rMS-RPBEl gives MoYGe (space group P4/nmm) a total magnetic moment of 0.27 μB/formula unit.
r²SCAN predicts that SnHf₂O₂ (space group I4/mmm) has a net moment per formula unit of 0.00 μB.
r²SCAN gives FePt3Cd2 (space group P4/mmm) (remark: another spin order may be lower) a magnetic moment of 3.83 μB per formula unit.
r²SCAN predicts that PtHgAsO₆ (space group P3̄1c) has a magnetic moment per formula unit of 1.0 μB.